Calculated properties

| Formula | Space group | Case | Method | Remark | Defect formation energy at mid-gap [eV] |
|---|---|---|---|---|---|
| chalcopyrite zinc germanium arsenide | - | hydrogen at an interstitial site, defect formation energy minimized over growth conditions | r2SCAN with HSE06 band edges | - | 1.78 |
| BiMgBa₂Sb | Cmc2₁ | antisite barium on the magnesium sublattice, defect formation energy minimized over growth conditions | r2SCAN+rVV10 with HSE06 band edges | - | 1.14 |
| InY₃O₆ | R-3 | yttrium-site vacancy, defect formation energy minimized over growth conditions | r2SCAN with HSE06 band edges | - | 3.18 |
| Ca₂SiS₄ (calcium thiosilicate) | Pnma | silicon self-interstitial, defect formation energy minimized over growth conditions | r2SCAN with HSE06 band edges | - | 3.21 |
| Be2SeS | I-42d | Be vacancy, in the growth that favours it most | r2SCAN with HSE06 band edges | further charges may be stable | 1.30 |
| β-silicon nitride | P6₃/m | arsenic atom occupying a silicon lattice site, defect formation energy minimized over growth conditions | r2SCAN with HSE06 band edges | further charges may be stable | 4.10 |
| AgPO₃ (silver metaphosphate) | P2₁/c | nitrogen atom occupying an oxygen lattice site, Wyckoff 4e, fractional coordinates (0.43, 0.63, 0.29), defect formation energy minimized over allowed chemical potentials | r2SCAN with HSE06 band edges | further charges may be stable | 2.15 |
| C16H13ClO2S | P-1 | Cl vacancy, in equilibrium with the phases into which the crystal would decompose | r2SCAN+rVV10 with HSE06 band edges | further charges may be stable | 1.88 |
| BaO₂ (barium peroxide) | C2/c | barium-site vacancy, in equilibrium with the host's decomposition products | r2SCAN with HSE06 band edges | further charges may be stable | -0.59 |
| KH (potassium hydride) | Fm-3m | neodymium atom occupying a potassium lattice site, in equilibrium with the host's decomposition products | r2SCAN with HSE06 band edges | - | 0.74 |
| Mg₄TeSe₂S | P-4m2 | hydrogen at an interstitial site, defect formation energy minimized over growth conditions | r2SCAN+rVV10 with HSE06 band edges | - | 1.64 |
| Th₂O(PO₄)₂ (dithorium oxide phosphate) | Cmce | fluorine atom occupying an oxygen lattice site, 4a site at x = 0, y = 0, z = 0, growth conditions giving the lowest defect formation energy | r2SCAN with HSE06 band edges | further charges may be stable | -0.18 |
| hexagonal GaInO₃ | P6₃/mmc | gallium-site vacancy, defect formation energy minimized over growth conditions | r2SCAN with HSE06 band edges | - | 6.41 |
| bytízite (Cu₃SbSe₃) | - | cobalt atom occupying a copper lattice site, Wyckoff position 4c at (0.21, 0.25, 0.05), growth conditions giving the defect its lowest formation energy | r2SCAN with HSE06 band edges | - | 0.78 |
| Sr2ZnP2 | Cmc21 | La on Sr's site, site 4a at 0 0.03 0, in the growth that favours it most | r2SCAN+rVV10 with HSE06 band edges | - | 0.22 |
| SrCa2Te3 | Immm | Li on Ca's site, in the growth that favours it most | r2SCAN+rVV10 with HSE06 band edges | further charges may be stable | 0.07 |